Computed values

Calculations on Ti3FeAl3Ge2 in P-62m with r2SCAN meta-GGA yield a unit-cell volume of 136.7 Å³ and a number of atoms in the cell of 9.
Calculations on Na2InIrS4 in R-3m with r2SCANh yield a unit-cell volume (hexagonal axes) of 457.2 Å³ and a number of formula units Z of 3.
With r2SCAN+D3(BJ), we obtain for Ti2NbGe6 in C222 a unit-cell volume of 280.9 Å³, a number of formula units Z of 2 and a volume per atom of 15.61 Å³.
With DFT-LDA, we obtain for LiPF6 in R-3 a unit-cell volume (hexagonal axes) of 236.8 Å³ and a number of atoms in the cell of 24.
Calculations on Ta2Mo9 in P-1 with DFT (PBEsol) (remark: doubtful: it relaxed to a cell whose proportions differ from the given one's by over 8%) yield a unit-cell volume (Z = 1) of 172.6 Å³ and a volume per atom of 15.69 Å³.
With r2SCAN+rVV10, we obtain for PdNi2Sn4 in C2/m a unit-cell volume (14 atoms) of 258.7 Å³.
With r2SCAN+rVV10, we obtain for AlSi2As in I-42d a unit-cell volume (16 atoms) of 353.8 Å³.
With rev-vdW-DF2, we obtain for Zr4SnS10 in C2/m a unit-cell volume (Z = 2) of 679.9 Å³ and a volume per atom of 22.66 Å³.
Calculations on Na2Hg2GeSn in P-6m2 with r2SCAN+SOC yield a unit-cell volume (6 atoms) of 141.3 Å³.
Calculations on Cr4Pt3Ge in I4/mmm with DFT (PBE) yield a unit-cell volume (Z = 2) of 229.6 Å³.
With r2SCAN+SOC, we obtain for ordered Hf0.75Ti0.25C in I4/mmm a unit-cell volume (16 atoms) of 190.9 Å³.
Calculations on Sn2GeN4 in I-42d with DFT (PBEsol) yield a unit-cell volume (Z = 4) of 356.2 Å³.
Calculations on Mg2InPSe2 in P3m1 with r2SCAN+rVV10 yield a unit-cell volume of 155.9 Å³, a number of atoms in the cell of 6 and a volume per atom of 25.98 Å³.
With OFR2, we obtain for zinc-blende CuF a unit-cell volume of 107.2 Å³, a number of formula units Z of 4 and a volume per atom of 13.40 Å³.
Calculations on Sr3SSe2 in Immm with DFT (PBEsol) yield a unit-cell volume (12 atoms) of 344.1 Å³.
Calculations on ScMoF6 in Fm-3m with r2SCAN meta-GGA yield a unit-cell volume of 534.7 Å³, a number of atoms in the cell of 32 and a volume per atom of 16.71 Å³.
Calculations on Bi2SnTe4 in R-3m with r2SCAN+rVV10 yield a unit-cell volume (hexagonal axes) of 711.9 Å³, a number of atoms in the cell of 21 and a volume per atom of 33.90 Å³.
With DFT (PBEsol), we obtain for Ru5Ni in R32 a unit-cell volume (hexagonal axes) of 232.0 Å³ and a number of atoms in the cell of 18.
Calculations on AsOF in P2_1/c with vdW-DF3-opt2 yield a unit-cell volume of 191.2 Å³ and a number of formula units Z of 4.
Calculations on In5AlN6 in Cm with GFN1-xTB (tight binding) yield a unit-cell volume of 395.3 Å³ and a number of atoms in the cell of 24.
With r2SCAN meta-GGA, we obtain for CaMg3Au4 in P4/mmm a unit-cell volume (Z = 1) of 152.9 Å³.
With HSE06 hybrid DFT, we obtain for Rb4HClBr2 in P2/m a unit-cell volume of 302.1 Å³ and a number of formula units Z of 1.
With DFT (PBEsol), we obtain for NbPd2CoSi4 in Pm a unit-cell volume of 110.1 Å³ and a number of atoms in the cell of 8.
Calculations on K4TiO4 in P-43m with HSE06 hybrid DFT yield a unit-cell volume (9 atoms) of 167.2 Å³.
Calculations on Fe2Pt3 in Fdd2 with r2SCAN meta-GGA yield a unit-cell volume (Z = 8) of 578.4 Å³ and a volume per atom of 14.46 Å³.
With r2SCAN+SOC, we obtain for TiNb2Ta2N5 in P3m1 a unit-cell volume (10 atoms) of 106.0 Å³ and a volume per atom of 10.60 Å³.
With r2SCAN meta-GGA, we obtain for Mg4ZnSe5 in R3m a unit-cell volume (hexagonal axes) of 766.6 Å³ and a number of formula units Z of 3.
With rev-vdW-DF2, we obtain for Cr3AlO4Cl4 in Amm2 a unit-cell volume of 373.7 Å³, a number of formula units Z of 2 and a volume per atom of 15.57 Å³.
With r2SCAN+rVV10, we obtain for Cs4K2BiAs in P-6m2 a unit-cell volume of 378.2 Å³, a number of atoms in the cell of 8 and a volume per atom of 47.27 Å³.
With DFT (PBEsol), we obtain for Fe3AlGe2 in P6/mmm a unit-cell volume (6 atoms) of 83.31 Å³ and a volume per atom of 13.89 Å³.
Calculations on Cu5WSi4 in P4/mmm with r2SCAN+rVV10 yield a unit-cell volume of 127.8 Å³ and a number of atoms in the cell of 10.
With r2SCAN+U, we obtain for Ba3Fe2O7 in Ccce a unit-cell volume of 677.3 Å³ and a number of formula units Z of 4.